Computed values

When C10H10K2O8S2 in P21/c is calculated with r2SCAN+rVV10, the shear modulus is 6.6 GPa, the Young's modulus (Y) is 17.9 GPa, the ν is 0.36, the density ρ is 1.89 g/cc, the inverse volume compressibility is 17.8 GPa and the universal anisotropy is 3.5.
We ran HSE06 + spin-orbit coupling on tetragonal diindium pentatelluride in I4/m and found that its intrinsic a-axis conductivity per unit relaxation time (σ_a/τ) at T = 900 K is 0.0025 ×10¹⁸ per Ω m s and its intrinsic electrical conductivity in the c direction divided by the relaxation time at 900 K is 0.0032 ×10¹⁸ per Ω m s.
We ran HSE06 on a (11-1)-oriented surface of monoclinic FeSbO2F2 in C2/c (F-terminated, with Sb beneath, from the bulk band edges) and found that its surface electron affinity (EA) is 4.38 eV.
We ran r2SCAN+rVV10 on Ge2O3 in R-3 (remark: without LO-TO splitting) and found that its highest Γ-point phonon frequency is 719 cm^-1.